Simulation summary

r2SCAN gives Ta$_5$Si$_3$B (P6$_3$/mcm, No. 193) an energy above hull of 10 meV/atom, a cohesive energy of 7.34 eV/atom, a states at Fermi level of 0.39 per eV per atom, an unenhanced Sommerfeld coefficient of 8.37 mJ/(mol K²), a density of 12.69 g/cm³ and a formation energy with spin-orbit coupling of -0.680 eV/atom.

Measurements on Os3Be17 (Im-3) find a density of 6.586 g/cm³ (X-ray density). r2SCAN gives Os$_3$Be$_{17}$ (Im$\bar{3}$, No. 204) an energy above hull of 0.0 meV/atom, a cohesive energy of 4.73 eV/atom, a states at Fermi level of 0.13 per eV per atom, an unenhanced Sommerfeld coefficient of 6.2 mJ/(mol K²), a density of 6.64 g/cm³ and a formation energy with spin-orbit coupling of -0.282 eV/atom.

r2SCAN+rVV10 predicts that Bi4AlBa4 (P4_2/nmc) has an energy above hull of 43 meV/atom, a cohesive energy of 3.51 eV/atom, a states at Fermi level of 0.60 per eV per atom, an unenhanced Sommerfeld coefficient of 12.60 mJ/(mol K²), a density of 6.30 g/cm³ and a formation energy with spin-orbit coupling of -0.987 eV/atom.

r2SCAN predicts that In2Al2AsP3 (P-4m2) has a lowest optical phonon at the zone centre (negative if imaginary) of 64.00 cm⁻¹, a mean linear thermal expansion coefficient at 300 K of 4.354 10⁻⁶/K, a mean Grüneisen parameter at 300 K of 0.640, a heat capacity at constant pressure at 300 K of 175.84 J/(mol K) and an entropy at 298.15 K of 219.28 J/(mol K).

r2SCAN predicts that CdAlSbTe (R3m, No. 160) has a lowest optical phonon at the zone centre (negative if imaginary) of 39.37 cm⁻¹, a mean linear thermal expansion coefficient at 300 K of 5.932 10⁻⁶/K, a thermal expansion coefficient across the c axis at 300 K of 5.494 10⁻⁶/K, a thermal expansion coefficient along the c axis at 300 K of 6.808 10⁻⁶/K, a mean Grüneisen parameter at 300 K of 0.691 and a heat capacity at constant pressure at 300 K of 94.72 J/(mol K).

PBEsol+DMFT gives AlNb$_4$ (I4/m, No. 87) an electronic heat capacity coefficient γ of 15.725 mJ/(mol K²).

r2SCAN+rVV10 gives NaInBr4 (P212121) a vibrational entropy (50 K) of 66.6 J/(mol K), a vibrational entropy (100 K) of 138.0 J/(mol K), a vibrational entropy (200 K) of 229.2 J/(mol K), a vibrational entropy (298 K) of 286.2 J/(mol K), a vibrational entropy (600 K) of 388.8 J/(mol K) and a vibrational entropy (1000 K) of 465.0 J/(mol K).

r2SCAN gives PdAgSn$_2$ (P$\bar{3}$m1, No. 164) an energy above hull of 45 meV/atom, a cohesive energy of 3.58 eV/atom, a states at Fermi level of 0.34 per eV per atom, an unenhanced Sommerfeld coefficient of 3.24 mJ/(mol K²), a density of 8.70 g/cm³ and a formation energy with spin-orbit coupling of -0.204 eV/atom.

r2SCAN predicts that Pt$_6$Bi$_2$As (C2/m, No. 12) has an energy above hull of 121 meV/atom, a cohesive energy of 4.72 eV/atom, a states at Fermi level of 0.66 per eV per atom, an unenhanced Sommerfeld coefficient of 14.04 mJ/(mol K²), a density of 16.56 g/cm³ and a formation energy with spin-orbit coupling of -0.014 eV/atom.

r2SCAN predicts that gamma-ZrH has a vibrational entropy (50 K) of 3.4 J/(mol K), a vibrational entropy (100 K) of 12.4 J/(mol K), a vibrational entropy (200 K) of 26.6 J/(mol K), a vibrational entropy (298 K) of 36.4 J/(mol K), a vibrational entropy (600 K) of 58.4 J/(mol K) and a vibrational entropy (1000 K) of 79.2 J/(mol K).

r2SCAN predicts that Cu$_2$AlSeS$_2$ (Cc, No. 9) has an energy above hull of 34 meV/atom, a cohesive energy of 3.98 eV/atom, a states at Fermi level of 0.55 per eV per atom, an unenhanced Sommerfeld coefficient of 7.74 mJ/(mol K²) and a density of 4.31 g/cm³.

r2SCAN+U predicts that NiRhAsO$_6$ (P$\bar{3}$1c, No. 163) has an isochoric heat capacity (50 K) of 14.4 J/(mol K), an isochoric heat capacity (100 K) of 53.1 J/(mol K), an isochoric heat capacity (200 K) of 120.6 J/(mol K), an isochoric heat capacity (298 K) of 161.1 J/(mol K), an isochoric heat capacity (600 K) of 205.2 J/(mol K) and an isochoric heat capacity (1000 K) of 216.9 J/(mol K).

r2SCAN predicts that Y$_2$Co (C2/m, No. 12) has an energy above hull of 72 meV/atom, a cohesive energy of 4.33 eV/atom, a states at Fermi level of 0.72 per eV per atom, an unenhanced Sommerfeld coefficient of 5.07 mJ/(mol K²) and a density of 5.15 g/cm³.

r2SCAN gives Mg$_2$Ti$_3$O$_8$ (C2/m, No. 12) an isochoric heat capacity (50 K) of 22 J/(mol K), an isochoric heat capacity (100 K) of 78 J/(mol K), an isochoric heat capacity (200 K) of 182 J/(mol K), an isochoric heat capacity (298 K) of 239 J/(mol K), an isochoric heat capacity (600 K) of 298 J/(mol K) and an isochoric heat capacity (1000 K) of 315 J/(mol K).

r2SCAN gives Sr$_2$MgGa$_4$Sn$_3$ (P$\bar{4}$m2, No. 115) an energy above hull of 118 meV/atom, a cohesive energy of 2.99 eV/atom, a states at Fermi level of 0.31 per eV per atom, an unenhanced Sommerfeld coefficient of 7.3 mJ/(mol K²), a density of 5.40 g/cm³ and a formation energy with spin-orbit coupling of -0.342 eV/atom.

PBEsol+DMFT gives TiAg$_2$Al (P4/mmm, No. 123) (at the lattice parameters of TiCu$_2$Al) an electronic heat capacity coefficient γ of 9.896 mJ/(mol K²).

PBEsol+DMFT gives IrNi$_7$ (Fm$\bar{3}$m, No. 225) an electronic heat capacity coefficient γ of 89.28 mJ/(mol K²).

r2SCAN predicts that Ti$_4$VSe$_8$ (C2/m, No. 12) has an energy above hull of 0.0 meV/atom, a cohesive energy of 4.66 eV/atom, a states at Fermi level of 0.44 per eV per atom, an unenhanced Sommerfeld coefficient of 13.5 mJ/(mol K²) and a density of 5.32 g/cm³.

PBEsol+DMFT gives Ti$_6$Ga$_2$C (Fm$\bar{3}$m, No. 225) an electronic heat capacity coefficient γ of 70.416 mJ/(mol K²).

PBEsol+DMFT predicts that TiSnTaS6 (R3) (+1.6% biaxial strain in the (0001) plane, other dimensions held) has an electronic heat capacity coefficient γ of 4.194 mJ/(mol K²).

r2SCAN gives BaAl2O(BO3)2 (R32) an isochoric heat capacity (50 K) of 42 J/(mol K), an isochoric heat capacity (100 K) of 85 J/(mol K), an isochoric heat capacity (200 K) of 146 J/(mol K), an isochoric heat capacity (298 K) of 187 J/(mol K), an isochoric heat capacity (600 K) of 251 J/(mol K) and an isochoric heat capacity (1000 K) of 278 J/(mol K).

r2SCAN predicts that V$_4$As$_2$N (Pbam, No. 55) has an energy above hull of 92 meV/atom, a cohesive energy of 4.93 eV/atom, a states at Fermi level of 0.63 per eV per atom, an unenhanced Sommerfeld coefficient of 10.43 mJ/(mol K²) and a density of 6.73 g/cm³.

r2SCAN+rVV10 predicts that LiScPuCl$_6$ (P$\bar{3}$1c, No. 163) has an energy above hull of 38 meV/atom, a cohesive energy of 4.28 eV/atom, a states at Fermi level of 0.38 per eV per atom, an unenhanced Sommerfeld coefficient of 8.10 mJ/(mol K²), a density of 3.81 g/cm³ and a formation energy with spin-orbit coupling of -2.315 eV/atom.

r2SCAN predicts that Sr$_2$Zr$_3$O$_8$ (C2/m, No. 12) has a vibrational entropy (50 K) of 18 J/(mol K), a vibrational entropy (100 K) of 68 J/(mol K), a vibrational entropy (200 K) of 177 J/(mol K), a vibrational entropy (298 K) of 269 J/(mol K), a vibrational entropy (600 K) of 468 J/(mol K) and a vibrational entropy (1000 K) of 628 J/(mol K).